At the DFT (r2SCAN) level, a (211)-oriented surface of tetragonal Tb$_2$CdGe$_2$ in P4/mbm shows a surface energy of 1.14 J/m2. At the DFT (r2SCAN) level, hexagonal Al$_2$(SeO$_3$)$_3$ in P6$_3$/m (T = 300 K) shows a lattice thermal conductivity of 6.2 W/(m K), an isotopically pure lattice thermal conductivity of 6.3 W/(m K), a lattice thermal conductivity in 100 nm grains of 3.9 W/(m K), a lattice thermal diffusivity of 2.8 mm²/s, an isochoric heat capacity of 2.22 MJ/(m³ K) and a heat capacity weighted anharmonic linewidth percent of frequency of 2.0. At the r²SCAN+rVV10 level, amorphous Ti$_{22.5}$Nb$_6$Al$_{4.6}$O$_{66.9}$ (remark: a learned potential made the glass) shows a mean Born charge (Al) of 3.48 e, a mean Born charge (Nb) of 6.28 e, a mean Born charge (O) of -2.54 e and a mean Born charge (Ti) of 5.18 e. According to DFT (r2SCAN), monoclinic Ca$_2$Cu$_2$ZrS$_5$ in C2/m (T = 300 K) has a lattice thermal conductivity (a) of 1.3 W/(m K), a lattice thermal conductivity (b) of 2.7 W/(m K) and a lattice thermal conductivity (c) of 1.2 W/(m K). According to BLYP, trigonal LaPbSbO$_6$ in P312 (under 5 GPa pressure) has a lowest optical phonon at the zone centre (negative if imaginary) of 83.13 cm⁻¹, a mean electronic relative permittivity of 4.545, a long-wavelength refractive index (mean over directions) of 2.132 and a birefringence (extraordinary less ordinary index) of -0.191. At the DFT (r2SCAN) level, Co2Ni5Pt2 in C2/m shows a magnetisation of 0.94 T and a spin polarisation at Fermi level of -71 %. According to r²SCAN+U+rVV10, SrFe2Cl8 in C2/c has an energy of formation of -1.49 eV/atom. At the DFT (r2SCAN) level, orthorhombic GaNb$_2$F$_{11}$ in Ibam shows an electrons per atom (filled shells, F 2p) of 5.5 and a band centre from the valence band top (filled shells, F 2p) of -4.07 eV. According to r²SCAN+rVV10, Pnma Cr3C2(001) on C2/m Ni3Sn4(100) has a shortest distance across of 2.00 Å. According to r²SCAN+rVV10 with HSE06 band edges, BaSiF$_6$ (10$\bar{1}$0)/Lu$_2$O$_3$ (100) has a valence offset (film less substrate) of -3.98 eV and a conduction offset (film less substrate) of 0.617 eV. According to DD-r²SCANH, Pb2B2SiO7 in P-421m has a computed smallest direct gap of 5.276 eV. According to PET-OMat-S (machine-learned potential), Co4Pt3Ni3 in P3m1 has a shear modulus (Hill average) of 78.59 GPa, a Young's modulus (Hill average) of 209.2 GPa, an elastic constant C11 of 360.1 GPa, an elastic constant C12 of 155.3 GPa, an elastic constant C13 of 126.6 GPa and an elastic constant C33 of 327.8 GPa. According to hybrid DFT (HSE06), the (001) surface of Mg4PdBi in C2/c (10.5 Å film) has a density of states within about 0.2 eV of the Fermi level of 0.242 states/eV per atom. At the DFT (r2SCAN) level, tetragonal YRhCu$_2$ in I4/mmm shows a field gradient Vzz (Y) of 0.22 ×10²¹ V/m², a field gradient's asymmetry (Y) of 0.00, a field gradient Vzz (Rh) of -18.2 ×10²¹ V/m², a field gradient's asymmetry (Rh) of 0.00, a field gradient Vzz (Cu) of 0.63 ×10²¹ V/m² and a field gradient's asymmetry (Cu) of 0.00. According to DFT (r2SCAN), tetragonal Na$_4$ThW$_4$O$_{16}$ in I4$_1$/a has an energy above hull of 0.0 meV/atom, a cohesive energy of 6.08 eV/atom, a density of 5.62 g/cm³ and a formation energy with spin-orbit coupling of -2.567 eV/atom. At the DFT (r2SCAN) level, Ba3Pd2Zn3 in Cmcm shows a unscreened plasma energy of free electrons of 2.56 eV, a least unscreened plasma energy over polarisations of 1.89 eV, a lowest plasmon of 6.86 eV, a plasmonic quality −ε1/ε2 at 633 nm of 0.51, a sunlight absorbed by an opaque piece of 40 % and a daylight through a 10 nm film of 35 %. According to HSE06 + spin-orbit coupling, electron transport in rhombohedral SnSiO$_3$ in R$\bar{3}$ has a Seebeck coefficient at 300 K (doping 1e+18 per cm³) of -630 μV/K, a Seebeck coefficient at 300 K (doping 1e+19 per cm³) of -431 μV/K, a Seebeck coefficient at 300 K (doping 1e+20 per cm³) of -234 μV/K and a Seebeck coefficient at 300 K (doping 1e+21 per cm³) of -58 μV/K. At the rev-vdW-DF2 level, hexagonal Nb$_2$MoSe$_4$Te$_2$ in P$\bar{6}$m2 shows an energy of formation of -0.66 eV/atom. At the r²SCAN+rVV10 level, BiAlBr6 in P-1 shows an electron mass (at 10° from [011]) of 0.47 m_e, an electron mass (along [1−11]) of 1.7 m_e and an electron mass (at 22° from [110]) of 2.1 m_e. At the DFT (r2SCAN) level, orthorhombic K$_3$PdHS$_2$O$_6$Cl$_2$ in Cmc2$_1$ shows a computed band gap of 2.61 eV. According to DFT (r2SCAN), tetragonal Y$_2$PdAu$_3$Ga$_4$ in P$\bar{4}$m2 has an absorption of a small sphere in water (400 to 700 nm) of 22 μm²/μm³ and an absorption of a small sphere in water (700 to 1350 nm) of 5.6 μm²/μm³. According to r²SCAN+rVV10, Fm-3m YP(100) on F-43m BAs(110) has a shortest distance across of 2.08 Å and an interface dipole of -0.888 eV. At the hybrid DFT (HSE06) level, monoclinic La$_2$SnO$_5$ in C2/c shows a computed band gap of 4.45 eV. According to r²SCAN+U, monoclinic Ca$_2$MnGeO$_6$ in P2$_1$/c has a mean spins with what they induce (Mn) of 3 μB.